DFT results

Within MS2, TlPbI3 in Pm-3m is found to have a unit cell volume (5 atoms) of 242.5 Å³ and a volume per atom of 48.50 Å³. Fe13Co2 in C2/m was studied in GGA-PBEsol, where its unit cell volume equals 328.9 Å³, its number of formula units Z equals 2 and its volume per atom equals 10.96 Å³. Within r²SCAN, Fe5Ir3 in P4/mmm is found to have a unit cell volume (8 atoms) of 104.3 Å³. ordered Cd0.5Zn0.5O in P3m1 was studied in PET-MAD-S 1.6 (machine-learned potential), where its unit cell volume equals 166.7 Å³ and its number of atoms in the cell equals 12.